Crystal, Symmetry, Method, Result
monoclinic SnIn2PdCu5Sb, "Pm, #6", DFT (PBEsol), volume of the conventional unit cell 169.7 Å³; number of atoms in the cell 10; volume per atom 16.97 Å³
orthorhombic CdSr2Sb2, "Cmc21, #36", mBEEF, volume of the unit cell 687.3 Å³; number of atoms in the cell 20
orthorhombic CsOH, "Cmc21, #36", DFT-LDA, cell volume 194.3 Å³; number of atoms in the cell 12
Ti2GaSi, P63/mmc, PET-OMAD-S (machine-learned potential), unit-cell volume 131.8 Å³; number of formula units Z 2
cubic Tl3Pu, "Pm-3m, #221", DFT-LDA, unit cell volume (Z = 1) 98.73 Å³; volume per atom 24.68 Å³
rhombohedral Bi2MnS4, "R-3m, #166", rev-vdW-DF2, unit cell volume (hexagonal axes) 491.3 Å³; number of atoms in the cell 21; volume per atom 23.39 Å³
orthorhombic ordered WGe0.5Si1.5, "Immm, #71", DFT (PBEsol), volume of the unit cell (24 atoms) 329.5 Å³
trigonal Mg3Pb3SSe5, "P3m1, #156", DFT (PBEsol), conventional cell volume 286.0 Å³; number of atoms in the cell 12
rhombohedral RbF3, "R-3m, #166", PBE0, unit cell volume (hexagonal axes) 210.4 Å³; number of atoms in the cell 12
monoclinic Ag4Mg7Ba3, "C2/m, #12", DFT (r2SCAN), volume of the conventional unit cell (Z = 2) 769.2 Å³; volume per atom 27.47 Å³
CsCl-type CsF, "Pm-3m, #221", DFT-LDA, unit-cell volume 43.18 Å³; number of atoms in the cell 2
rhombohedral Li4KNBr2, "R-3m, #166", MACE-MPA-0 (machine-learned potential), "cell volume V (hexagonal axes, Z = 3) 433.6 Å³"
hexagonal In4KCs2B4N4, "P-6m2, #187", r2SCAN+rVV10, cell volume V 344.8 Å³; number of atoms in the cell 15
monoclinic BaAs2, "C2/c, #15", DFT (r2SCAN), unit cell volume (12 atoms) 347.2 Å³; volume per atom 28.93 Å³
hexagonal PtNaAs, "P63/m, #176", DFT (r2SCAN), volume of the conventional unit cell 387.7 Å³; number of atoms in the cell 18
defect chalcopyrite Ga2HgSe4, "I-4, #82", optB86b-vdW, unit cell volume 363.0 Å³; number of formula units Z 2